First-principles data

r2SCAN+rVV10 run on Rb2NbBr8 in C2/m, monoclinic finished: unit cell volume (22 atoms) = 862.6 Å³
r2SCAN run on Cd2Zn3Se4Te in Imm2, orthorhombic finished: unit cell volume (20 atoms) = 523.9 Å³, volume per atom = 26.20 Å³